Simulation summary

[r2SCAN shifted to the HSE06 gap] trigonal SbB2O4F (space group P32): n(0) = 1.86, electronic part of the relative permittivity (εel) = 3.45, 589 nm refractive index = 1.89, birefringence in the long-wavelength limit = 0.046, birefringence at a wavelength of 589 nm = 0.050, constringence = 38
[r2SCAN+rVV10] rhombohedral Sc5SbTe4 (space group R-3m): density = 5.62 g/cm³, energy above the convex hull of competing phases = -2 meV atom⁻¹, cohesive energy = 4.72 eV atom⁻¹, D(EF) = 0.60 per eV per atom
[DFT-r2SCAN] hexagonal MgAu4Al2 (space group P63/mmc): bare conduction-electron plasma energy Ep = 6.38 eV, minimum Drude plasma frequency over polarization directions = 5.58 eV, Q_LSP (−ε′/ε″) at 633 nm = 0.77, αs (opaque sample) = 25 %, daylight transmission at 10 nm thickness = 15 %, width of the hyperbolic frequency range = 0.00 eV
[DFT-r2SCAN] hexagonal Ta6FeGa2 (space group P-62m): real dielectric function ε1(633 nm) = 1.6, imaginary part of the dielectric constant at a wavelength of 633 nm = 25
[DFT-HSE06] cubic Ba2LuPO6 (space group Fm-3m), fixed Ba2LuSbO6 cell: calculated minimum direct band gap = 4.405 eV
[DFT-r2SCAN] cubic Sr4Bi6O19 (space group I23): maximum Pockels coefficient r_max = 0.71 pm/V, largest product of the cubed refractive index and the Pockels coefficient = 6.65 pm/V, largest n³r divided by the dielectric constant along the field = 0.47 pm/V, refractive index = 2.113
[DFT-r2SCAN] PaIrAl5 (space group P4/mmm): protactinium 6d density of states at the Fermi energy per eV per protactinium atom = 0.33, protactinium 5f density of states at the Fermi energy per eV per protactinium atom = 2.40, iridium 5d density of states at the Fermi energy per eV per iridium atom = 0.19, aluminum 3p density of states at the Fermi energy per eV per aluminum atom = 0.26
[r2SCAN shifted to the HSE06 gap] trigonal SrTmNpO6 (space group P-31c): real part of the refractive index at 589 nm with the electric field perpendicular to c = 2.10, RI at 589 nm (along c) = 1.94
[DD-r2SCANH] rhombohedral CaMgAsCl (space group R-3m): calculated minimum direct band gap = 4.166 eV
[DFT-r2SCAN] RhIr2 (space group P4/mmm): principal EFG component Vzz at the Rh site = -0.54 ×10²¹ V/m², EFG asymmetry (Rh) = 0.00
[DFT-r2SCAN] tetragonal Mo2MnSnN (space group P4/mmm): bare conduction-electron plasma energy Ep = 4.31 eV, lowest plasmon energy ħω_pl = 19.15 eV, Q_LSP (−ε′/ε″) at 633 nm = 0.11, αs (opaque sample) = 39 %, daylight transmission at 10 nm thickness = 22 %, width of the hyperbolic frequency range = 0.00 eV
[HSE06, as a correction to r2SCAN+rVV10] Cu3VTe3Se (space group R3m), (10-11) surface: surface HSE06 ionization potential = 4.49 eV, surface electron affinity χ calculated with HSE06 = 3.43 eV
[DFT-r2SCAN] monoclinic Ca5Al4 (space group C2/m) (remark: metallic, and in good metals electrons carry most of the heat): B/G ratio = 1.68, longitudinal sound velocity = 5.59 km s⁻¹, transverse elastic wave velocity vt = 3.22 km s⁻¹, average sound speed v_avg = 3.58 km s⁻¹, Debye characteristic temperature = 345 K, theoretical minimum κL = 0.70 W m⁻¹ K⁻¹
[DFT (LDA)] PtZn3 (space group Pmm2): lowest optical phonon frequency at Γ (imaginary shown as negative) = 99.99 cm-1
[DFT-HSE06] theta-aluminum(III) oxide (space group C2/m), vanadium replacing Al, Wyckoff site 4i, x = 0.34, y = 0, z = 0.18: ZPL position for electron capture by a center of charge +1 = 4.54 eV, E_rel (e⁻ capture at q = +1) = 1.17 eV, mean energy of the phonons coupled to electron capture by a center of charge +1 = 98 meV, lower bound on the Huang–Rhys factor S for electron capture in charge state +1 = 12.0, classical nonradiative multiphonon (NMP) barrier for electron capture in charge state +1 = 2.43 eV, Eem (radiative e⁻ capture, initial charge +1) = 3.37 eV
[r2SCAN + spin-orbit coupling] tetragonal samarium orthovanadate (space group I41/a), conduction electrons: S at carrier concentration 1e+18 cm⁻³ and T = 600 K = -827 μV/K, S at carrier concentration 1e+19 cm⁻³ and T = 600 K = -628 μV/K, S at carrier concentration 1e+20 cm⁻³ and T = 600 K = -430 μV/K, S at carrier concentration 1e+21 cm⁻³ and T = 600 K = -235 μV/K
[DFT-r2SCAN] cristobalite-type phosphoryl nitride (space group I212121), at 600 kelvin: cubic anharmonic force as a percentage of the harmonic force at classical thermal displacements = 16, % of heat-carrying phonon scattering from 4ph processes = 13, 100 × κC/(κP + κC) = 2
[DFT-r2SCAN] Cr3Ge on a SiGe(100) substrate: interface energy E_int = 1.38 J/m²
[r2SCAN+rVV10] SO3 (space group P21/c): C11 = 27.0 GPa, C12 = 10.6 GPa, C13 = 9.3 GPa, C22 = 72.7 GPa, C23 = 2.1 GPa, C33 = 24.1 GPa
[DFT-r2SCAN] triclinic CaBiO(PO4) (space group P-1), at 600 kelvin: κL ∥ a (within one 100 nm grain) = 1.4 W m⁻¹ K⁻¹, κL along b in a single 100 nm grain = 1.3 W m⁻¹ K⁻¹, κL ∥ c (within one 100 nm grain) = 1.5 W m⁻¹ K⁻¹
[DFT-r2SCAN] SrLa2H8 (space group Immm): heat of formation = -0.69 eV atom⁻¹
[r2SCAN+rVV10 with HSE06 band edges] α-diarsenic tritelluride, native As interstitial (As_i) (remark: further charges may be stable; From another starting structure this defect rearranged the whole cell, so a lower form exists, its energies are upper limits, and its levels may be wrong): ZPL position for electron capture by a center of charge +2 = 0.39 eV
[r2SCAN + spin-orbit coupling] monoclinic LiPb2BrCl4 (space group C2/m): r2SCAN+SOC band gap = 2.83 eV
[DFT-r2SCAN] cubic Co4MnSe8 (space group F-43m), at 600 kelvin: cubic anharmonic force as a percentage of the harmonic force at classical thermal displacements = 26, % of heat-carrying phonon scattering from 4ph processes = 9, 100 × κC/(κP + κC) = 4
[r2SCAN+rVV10] K2NiF4-type Ba2ZrS4, (110) surface plane, terminated by half a layer of S over Ba2ZrS2: half the trace of the surface stress tensor (tensile positive) = 0.4 N/m
[Boltzmann equation in r2SCAN+U] monoclinic MgNiGe2O6 (space group C2/c): wave-like tunneling fraction of the lattice thermal conductivity at 300 K from the Boltzmann transport equation with r2SCAN+U = 3.06 %, mean phonon Γ/ω at 300 K (r2SCAN+U BTE) = 1.18 %
[DFT-r2SCAN] orthorhombic Mn2PuSe4 (space group Cmcm): absolute value of the spin moment μS at the Mn site (SOC included) = 4.21 Bohr magnetons, absolute value of the spin moment μS at the Pu site (SOC included) = 4.61 Bohr magnetons, total ms (with SOC) = 13.84 μB per formula unit
[DFT-r2SCAN] rhombohedral Fe8Al (space group R-3), (2-1-13) surface plane: surface energy = 2.43 J/m²
[r2SCAN + spin-orbit coupling] TbAuSn (space group P63mc), electrons (remark: The undoped crystal's own electrons and holes change the coefficient by 10 μV/K or more up to 10²¹ per cm³ at 300 K, up to 10²¹ at 600 K and up to 10²¹ at 900 K, and the second set's often at heavier doping and lower temperature too. Those values hang on the overlap, and on giving electrons and holes the same relaxation time. r2SCAN can close a real gap. In the DFT code and without spin-orbit coupling, HSE06 gives these bands no gap): S at carrier concentration 1e+18 cm⁻³ and T = 300 K = -17 μV/K, S at carrier concentration 1e+19 cm⁻³ and T = 300 K = -17 μV/K, S at carrier concentration 1e+20 cm⁻³ and T = 300 K = -20 μV/K, S at carrier concentration 1e+21 cm⁻³ and T = 300 K = -31 μV/K
[DFT-r2SCAN] trigonal Rb3Nb3O6(BO3)2 (space group P31m): principal EFG component Vzz at the Rb site = 4.40 ×10²¹ V/m², EFG asymmetry (Rb) = 0.53, magnitude of CQ(Rb) = 14.2 MHz, max. NQR freq. (Rb) = 7.42 MHz, principal EFG component Vzz at the Nb site = -2.00 ×10²¹ V/m², EFG asymmetry (Nb) = 0.77
[DFT-r2SCAN] tetragonal Ta2Nb5Au (space group I4/mmm): heat of formation = -0.04 eV atom⁻¹
[r2SCAN+rVV10] tetragonal Co2NiRu5 (space group I4/mmm): magnetic moment per atom = 0.44 μB per atom